1. NbSn [P213]: r2SCAN meta-GGA density ρ 8.706 g cm⁻³, mean NN distance 2.764 angstrom, cell length a 5.445 angstrom, min. NN distance for Sn 2.764 angstrom
2. tetragonal NbIr2Cu [P4/mmm]: r2SCAN meta-GGA density ρ 15.64 g cm⁻³, mean NN distance 2.691 angstrom, cell length a 3.983 angstrom, unit-cell edge length c 3.621 angstrom, mean distance d_avg of the 12 nearest atoms from the Ir site 2.733 angstrom
3. cubic Na10CaSn12 [I-43m]: r2SCAN+rVV10 density ρ 4.06 g cm⁻³, energy above the lowest-energy combination of other phases -8 meV atom⁻¹, E_coh 2.73 eV/atom
4. In4Ga2ScAlO12 [P1]: r2SCAN meta-GGA density ρ 5.910 g cm⁻³, mean NN distance 1.939 angstrom, cell length a 6.362 angstrom, lattice parameter b 6.403 angstrom, unit-cell edge length c 7.153 angstrom, average nearest-neighbor distance around Al (CN = 6) 1.945 angstrom
5. chalcopyrite-type LiPN2: r2SCAN meta-GGA density ρ 2.95 g cm⁻³, energy above the lowest-energy combination of other phases -212 meV atom⁻¹, E_coh 4.60 eV/atom
6. trigonal Al2CS [P-3m1]: r2SCAN meta-GGA density ρ 2.56 g cm⁻³, E_coh 5.16 eV/atom
7. triclinic Fe4Ti2O9 [P-1]: r2SCAN+U density ρ 4.90 g cm⁻³, energy above the lowest-energy combination of other phases 18 meV atom⁻¹
8. Ni2Pt3 [C2/m]: r2SCAN meta-GGA density ρ 17.11 g cm⁻³, energy above the lowest-energy combination of other phases 40 meV atom⁻¹, E_coh 5.36 eV/atom, N(E_F) 0.89 per eV per atom
9. rhombohedral Th2CSb [R-3m]: r2SCAN+rVV10 density ρ 9.95 g cm⁻³, E_coh 6.52 eV/atom, N(E_F) 0.603 per eV per atom
10. tetragonal Al2BiP [I-42d]: r2SCAN meta-GGA density ρ 4.77 g cm⁻³, energy above the lowest-energy combination of other phases 59 meV atom⁻¹, E_coh 3.53 eV/atom
11. monoclinic AuS [C2/m], no spin: r2SCAN+rVV10 density ρ 8.82 g cm⁻³, E_coh 3.53 eV/atom
12. hexagonal Ti3W3C2N4 [P6_3/mmc]: r2SCAN meta-GGA density ρ 10.86 g cm⁻³, E_coh 7.11 eV/atom, N(E_F) 0.40 per eV per atom
13. amorphous Al69Ba31 oxide: r2SCAN+rVV10 (remark: a learned potential made the glass) density ρ 3.895 g cm⁻³, Young's modulus 72.232 GPa, mean cation coordination number 5.019, avg. bond length 2.225 angstrom, formation energy -3.256 eV/atom
14. a-Zr0.72Lu0.15Si0.13O1.93: r2SCAN+rVV10 (remark: a learned potential made the glass) density ρ 5.651 g cm⁻³, Young's modulus 122.730 GPa, mean cation coordination number 6.156, avg. bond length 2.107 angstrom, formation energy -3.581 eV/atom
15. hexagonal Hf2BBi [P6_3/mmc]: r2SCAN+rVV10 density ρ 12.60 g cm⁻³, energy above the lowest-energy combination of other phases -15 meV atom⁻¹, E_coh 6.16 eV/atom, N(E_F) 0.46 per eV per atom
16. a-In0.39Sn0.39Zn0.22Ox: r2SCAN+rVV10 (remark: a learned potential made the glass) density ρ 6.58 g cm⁻³
17. Sc10MnRu [P-1]: DFT (PBEsol) density ρ 3.973 g cm⁻³, mean NN distance 2.749 angstrom, cell length a 5.753 angstrom, lattice parameter b 6.527 angstrom, unit-cell edge length c 7.711 angstrom, mean distance d_avg of the 8 nearest atoms from the Mn site 2.694 angstrom
18. Fe3V2O8 [P-1]: r2SCAN+U density ρ 4.87 g cm⁻³, energy above the lowest-energy combination of other phases 28 meV atom⁻¹
19. trigonal Cu3AsO4 [P-3m1]: r2SCAN meta-GGA density ρ 5.56 g cm⁻³, energy above the lowest-energy combination of other phases 108 meV atom⁻¹, E_coh 4.01 eV/atom
20. trigonal La3O4 [P-3m1]: r2SCAN meta-GGA density ρ 6.19 g cm⁻³, E_coh 6.79 eV/atom
21. orthorhombic Rb9In4As7 [Cmce]: r2SCAN+rVV10 density ρ 4.23 g cm⁻³, energy above the lowest-energy combination of other phases 23 meV atom⁻¹, E_coh 2.54 eV/atom
22. trigonal Ti3TeS5 [P3m1]: r2SCAN meta-GGA density ρ 3.70 g cm⁻³, energy above the lowest-energy combination of other phases 29 meV atom⁻¹, E_coh 4.84 eV/atom, N(E_F) 0.24 per eV per atom
23. Ti3InB [Pm-3m]: r2SCAN meta-GGA density ρ 5.54 g cm⁻³, energy above the lowest-energy combination of other phases 16 meV atom⁻¹, E_coh 5.00 eV/atom, N(E_F) 0.29 per eV per atom
24. hexagonal LaCuSn [P6_3mc]: DFT (PBEsol) density ρ 7.506 g cm⁻³, mean NN distance 2.824 angstrom, cell length a 4.582 angstrom, unit-cell edge length c 7.815 angstrom, mean distance d_avg of the 10 nearest atoms from the Cu site 3.130 angstrom